Calculated properties

crystal, space group, case, functional, remark, result
HfZr2Co, Pnma, -, r²SCAN, -, average Bader charge of Hf 0.60 e; average Bader charge of Zr 0.75 e; average Bader charge of Co -2.11 e
"YSi2(001) (I4_1/amd)/HfO2(100) (P4_2/nmc) interface, lattice match 2", -, -, r2SCAN+rVV10, this method failed a lab check: work of separation, work of separation W_sep 1.08 J/m^2
MnK2F4, Fmmm, in the Rb2MnF4 lattice, PBEsol, -, "mean nearest-neighbour distance 2.303 Å; ⟨dNN⟩ (K site, 9-fold coordination) 2.925 Å"
Ag(100) (Fm-3m)/BiCuS2(001) (Pnma) contact, -, -, r2SCAN+rVV10 with HSE06 band edges, this method failed a lab check: a barrier's change between two metals on one substrate, Schottky barrier height for electrons -0.199 eV; Schottky barrier height for holes 1.40 eV
Rb3TlNd4Te8, R-3m, "temperature: 300, mass of: Tl, mass: 114.8", "Boltzmann equation in r2SCAN+rVV10, with Tl's mass set to 114.8", -, "average lattice thermal conductivity at 300 K (BTE, r2SCAN) with the atomic mass of one element changed 1.13 W m⁻¹ K⁻¹; largest principal value of the r2SCAN BTE lattice thermal conductivity tensor at 300 K with the mass of one element artificially altered 1.20 W m⁻¹ K⁻¹; κ_lat along the lowest-conductivity axis (T = 300 K, BTE, r²SCAN, mass of one atomic species changed) 0.98 W m⁻¹ K⁻¹; lattice thermal conductivity anisotropy κ_max/κ_min at 300 K with one element's mass changed (BTE, r2SCAN) 1.22; mean phonon thermal conductivity of the isotopically pure crystal at 300 K from the Boltzmann transport equation in r2SCAN, with the mass of one element altered 1.14 W m⁻¹ K⁻¹; average frequency-normalised phonon broadening at 300 K from Boltzmann transport in r2SCAN with a modified mass for one element 2.93 %"
Ni3PtFe4, R3m, -, EAM (force field), without LO-TO splitting, ω_max(Γ) 293 cm⁻¹
Bi5Sc6Te, C2/m, -, "the bands' velocities (r2SCAN, with PBEsol's spin-orbit correction)", -, intraband plasma energy at the r2SCAN level 2.89 eV
Ag3Ca, Pmmn, -, r²SCAN, -, mean Bader basin volume V_Bader of Ca 13.5 Å³; mean Bader basin volume V_Bader of Ag 23.0 Å³
K3BP2, C2/c, at a temperature of 300 K, r2SCAN+rVV10, -, median mean free path Λ of thermal energy carriers 11 nm; median group velocity vg of the heat carriers 2.5 km s⁻¹; median lifetime of the phonons responsible for heat conduction 3.6 ps
Rh3NiY2As4, P-4m2, -, r²SCAN, -, principal component of the electric field gradient at the yttrium site 1.76 ×10²¹ V/m²; ηQ(Y) 0.46; principal component of the electric field gradient at the nickel site -3.67 ×10²¹ V/m²; ηQ(Ni) 0.00; Ni quadrupolar coupling magnitude 14.4 MHz; highest-frequency Ni NQR line 7.19 MHz
CrCu3Au12, P4/mmm, -, r2SCAN + spin-orbit coupling, -, MCA constant 0.20 MJ/m³; magnetic anisotropy ΔE 0.32 meV per magnetic atom; spin contribution to the magnetization 0.19 T
PtCu5TaTi, Pmm2, -, PET-OMat-S (machine-learned potential), -, B0 154 GPa